crystal & space group & functional & remark & result \\
\hline
YAl$_{3}$O$_{6}$ & R-3, rhombohedral & DFT-PBEsol & - & unit-cell volume (hexagonal axes, 30 atoms) 315.0 Å³ \\
FeCo$_{2}$Ni & I-4m2, tetragonal & PET-OMat-S (machine-learned potential) & - & volume of the unit cell 88.33 Å³; number of formula units Z 2 \\
W$_{3}$MoS$_{8}$ & P-6m2, hexagonal & PET-OMAD-S+D3(BJ) (machine-learned potential) & - & conventional cell volume 197.5 Å³; number of formula units Z 1 \\
Nb$_{6}$SnTe & Pm-3, cubic & DFT-r2SCAN & - & unit cell volume 147.5 Å³; number of atoms in the cell 8; volume per atom 18.44 Å³ \\
Mg$_{2}$SnSiN$_{4}$ & P2$_{1}$, monoclinic & DFT-PBEsol & - & cell volume 194.4 Å³; number of formula units Z 2; volume per atom 12.15 Å³ \\
ThFeCoAs$_{2}$ & P4/nmm, tetragonal & DFT-r2SCAN & - & volume of the unit cell 166.1 Å³; number of atoms in the cell 10 \\
ZrNb$_{2}$CN$_{2}$ & I4/mmm, tetragonal & GAM & - & volume of the unit cell (12 atoms) 138.0 Å³ \\
SrHgO$_{2}$ & R-3m, rhombohedral & PET-OMat-S (machine-learned potential) & - & volume of the unit cell (hexagonal axes, 12 atoms) 253.6 Å³; volume per atom 21.13 Å³ \\
Ta$_{5}$Sn$_{2}$Ge & I4/mcm, tetragonal & r2SCAN+rVV10 & - & cell volume (Z = 4) 587.8 Å³ \\
MgV2O5 & Cmcm & r2SCAN+U+rVV10 & - & unit cell volume (Z = 4) 400.3 Å³; volume per atom 12.51 Å³ \\
HfMn$_{3}$Ga$_{8}$ & P3m1, trigonal & DFT-r2SCAN & - & unit cell volume 194.5 Å³; number of atoms in the cell 12 \\
SrHN & Pnma, orthorhombic & DFT-PBEsol & - & unit cell volume (12 atoms) 162.2 Å³ \\
CaFeO2Cl & Cmcm & r2SCAN+U & - & cell volume 330.2 Å³; number of atoms in the cell 20 \\
Sc2O3 & P63/mmc & DFT-PBEsol & - & cell volume 120.8 Å³; number of formula units Z 2 \\
Cu$_{3}$NiO$_{6}$ & C2, monoclinic & r2SCAN+U & - & conventional cell volume (Z = 2) 198.0 Å³; volume per atom 9.900 Å³ \\
PbS & R3m, rhombohedral & HISS & - & cell volume (hexagonal axes) 569.1 Å³; number of formula units Z 9; volume per atom 31.62 Å³ \\
TlAl$_{7}$ & R-3m, rhombohedral & DFT (LDA) & - & conventional cell volume (hexagonal axes, 24 atoms) 424.9 Å³ \\
GeSb$_{2}$Te$_{4}$ & I-4m2, tetragonal & SevenNet-l3i5 (machine-learned potential) & - & volume of the conventional unit cell 453.9 Å³; number of atoms in the cell 14; volume per atom 32.42 Å³ \\
TiOBr & Pmmn, orthorhombic & DFT-r2SCAN & - & volume of the conventional unit cell (Z = 2) 116.4 Å³ \\
Li$_{6}$CuH$_{8}$ & Fm-3m, cubic & DFT-r2SCAN & - & volume of the conventional unit cell (Z = 4) 492.6 Å³ \\
Li$_{12}$CaHg & Fm-3c, cubic & DFT-r2SCAN & - & unit-cell volume 2456 Å³; number of atoms in the cell 112; volume per atom 21.93 Å³ \\
BiTaO$_{2}$Se$_{2}$ & Pm, monoclinic & MACE-MPA-0 (machine-learned potential) & doubtful: it relaxed to a cell whose proportions differ from the given one's by over 8% & volume of the unit cell 135.4 Å³; number of formula units Z 1; volume per atom 22.57 Å³ \\
Ag$_{3}$PO$_{4}$ & P-43n, cubic & MACE-MPA-0 (machine-learned potential) & - & unit cell volume (16 atoms) 229.8 Å³ \\
L12 Mg$_{3}$Sn & - & DFT-PBE & - & unit cell volume 90.40 Å³; number of atoms in the cell 4 \\
Be2Zn3S5 & R3m & DFT-r2SCAN & - & conventional cell volume (hexagonal axes, Z = 3) 525.6 Å³ \\
SnC$_{3}$O$_{8}$ & P3m1, trigonal & DFT-PBE & - & volume of the conventional unit cell 214.3 Å³; number of atoms in the cell 12 \\
Ca2MgUS6 & P21/c & DFT-r2SCAN & - & cell volume 451.2 Å³; number of formula units Z 2 \\
H$_{2}$ZrTeO$_{6}$ & R-3, rhombohedral & DFT-r2SCAN & - & unit-cell volume (hexagonal axes) 274.9 Å³; number of atoms in the cell 30; volume per atom 9.162 Å³ \\
TiO$_{2}$ & P6$_{3}$/mmc, hexagonal & DFT-PBEsol & - & conventional cell volume (12 atoms) 291.1 Å³ \\
In$_{2}$Ga$_{2}$Se$_{3}$Te & P3m1, trigonal & PET-OMAD-S+D3(BJ) (machine-learned potential) & - & unit cell volume 211.3 Å³; number of formula units Z 1 \\
CaSiCl$_{6}$ & R-3, rhombohedral & DFT-r2SCAN & - & unit cell volume (hexagonal axes, Z = 3) 568.2 Å³ \\
Hg4Se3Te & R3m & PET-MAD-S 1.6 (machine-learned potential) & - & volume of the unit cell (hexagonal axes) 748.4 Å³; number of formula units Z 3 \\